With DFT-r2SCAN, we obtain for V₄WMn₅ [P4/mmm] an E_above_hull of 61 meV/atom, a cohesive energy of the solid of 4.40 eV/atom, a N(E_F) of 0.60 per eV per atom, an unrenormalized Sommerfeld coefficient γ_0 of 14.2 mJ/(mol K²), a crystallographic density D_x of 8.30 g/cm³ and an E_form (SOC) of -0.121 eV/atom.